{"formula": "Ag3Al4", "sg": "No. 160", "xc": "r2SCAN", "optical dielectric constant (real part, 633 nm)": -29, "imaginary permittivity ε″ at 633 nm": 24}
{"formula": "TiC(100)/ZrSi2(021) interface", "xc": "r2SCAN+rVV10", "work of separation per unit area [J/m²]": 2.21, "shortest nearest-neighbor distance across the interface [angstrom]": 1.84, "contact potential difference Φ(film) − Φ(substrate) [eV]": -0.28}
{"formula": "C10H4Cl8N2Zn", "sg": "No. 102", "xc": "r2SCAN+rVV10", "electric field gradient Vzz at Zn [×10²¹ V/m²]": -3.44, "quadrupole asymmetry parameter for zinc": 0.62, "unsigned quadrupole coupling constant (QCC) of Zn [MHz]": 10.1, "maximum zinc nuclear quadrupole resonance (NQR) frequency [MHz]": 2.86, "electric field gradient Vzz at N [×10²¹ V/m²]": -6.09, "quadrupole asymmetry parameter for nitrogen": 0.02}
{"formula": "Sc2Fe3Si", "sg": "No. 38", "xc": "r2SCAN", "magnetization M [μ_B/atom]": 0.9}